compound	space group	method	result
monoclinic TlAsBr4	C2/c, monoclinic	r2SCAN+rVV10	electron effective mass at 15° from the normal to the ab plane 0.18 m₀; electron m* at 15° relative to the a axis 1.8 m₀; electron effective mass along b 7.2 m₀
triclinic W4Nb3La7O30	P-1, triclinic	r2SCAN meta-GGA	me* (31° from a*) 4.5 m₀; effective mass mn* for electrons 9° away from [10−1] 9.3 m₀; effective mass of electrons (3° from the normal to the a–c plane) 23 m₀